Calculated properties

Within r2SCAN+rVV10, orthorhombic K2Te2Se [No. 71] is found to have a total spin moment of 0.00 μB/formula unit.